Computed values

Ruddlesden-Popper Sr3Fe2O6 [I4/mmm] (+3% shear strain between [001] and [110]) was studied in rigid-ion Morse (force field) (remark: not the ground state), where its wavenumber of the lowest-lying optical phonon at the Brillouin zone centre (negative if imaginary) equals 72.55 cm^-1.

Within r²SCAN+rVV10, zirconium tin telluride (ZrSnTe₃) [Pnma] is found to have a B/G of 1.63, a longitudinal speed of sound of 2.67 km/s, a sound velocity vT (shear mode) of 1.55 km/s, an average sound velocity of 1.72 km/s, a TD of 160 K and a minimum lattice thermal conductivity κ_min of 0.31 W/(m·K).

Within HSE06+SOC, barium yttrium copper telluride (BaYCuTe₃) [Cmcm] is found to have a Seebeck coefficient at zero doping and T = 900 K of -20 μV/K.

Within r2SCAN, CsAlSi₃O₈ [P1̄] is found to have an average volume per atom of 15 Å³/atom.

the LaRh (010) (Cmcm)/InS (100) (Pnnm) interface was studied in r²SCAN+rVV10, where its shortest nearest-neighbour distance across the interface equals 2.37 Å and its dipole potential step across the interface equals -2.57 eV.

Within r²SCAN+rVV10, the LiI (100) (Fm3̄m)/Si (100) (Fd3̄m) interface is found to have a shortest nearest-neighbour distance across the interface of 2.60 Å and a dipole potential step across the interface of -1.23 eV.

Mg5Sn3Ge2P10 [I-4] (light: 450, lifetime: 1, gap: HSE06, bands: semilocal) was studied in a photovoltaic cell's simulation (drift-diffusion, with HSE06's gap and AMSET on r²SCAN's bands), where its optical-to-electrical conversion efficiency under 450 nm laser irradiation equals 56.2 %, its open-circuit voltage under 450 nm laser illumination equals 1.77 V, its short-circuit responsivity under a 450 nm laser equals 360 mA/W and its FF (laser, λ = 450 nm) equals 88 %.

Fe₂CoPt₃Ni₂ intermetallic [R3m] was studied in PBEsol+DMFT, where its long-time d-shell moment in the paramagnet (maximum over sites) equals 2.520 Bohr magnetons and its maximum short-time (τ = 0) d-shell moment equals 2.768 Bohr magnetons.

Within derived from HSE06, and from the Bethe-Salpeter equation (on r²SCAN's bands, from G0W0's gap), with any spin-orbit correction, calcium zirconium oxide (Ca₃Zr₂O₇) [Cmcm] is found to have a first bright exciton energy with spin-orbit correction of 5.55 eV.

Si0.90625Ge0.09375/Si0.625Ge0.375 on Si(001) was studied in HSE06+SOC, where its conduction-band offset (second layer minus the first layer) equals 0.101 eV, its valence-band offset (first layer minus the second layer) equals -0.291 eV, its theoretical band gap Eg of the first layer equals 1.046 eV and its theoretical band gap Eg of the second layer equals 0.856 eV.

Within PBEsol, N-site C (C_N) (next to 1 Ge and 3 Si) in ZrGe₂Si₃N₈ [Imm2] (1 in 16) is found to have a net magnetic moment of the simulation cell (spin only) of 0.973 Bohr magnetons and a maximum local spin moment of 0.243 Bohr magnetons.

Within r²SCAN+rVV10, the SnSe (010) (Cmcm)/ZnTe (100) (F4̄3m) interface is found to have a work of separation (WoS) of 0.468 J/m^2, a shortest nearest-neighbour distance across the interface of 2.59 Å and a dipole potential step across the interface of -0.706 eV.